Q: What does DFT (r2SCAN) give for KPu(SO$_{4}$)$_{2}$ [P$\bar{1}$]?
A: The E(VB) − E(VB−1) in the spin channel of the valence-band maximum is 0.00 eV and the absolute energy difference between the majority- and minority-spin VBMs is 2.62 eV.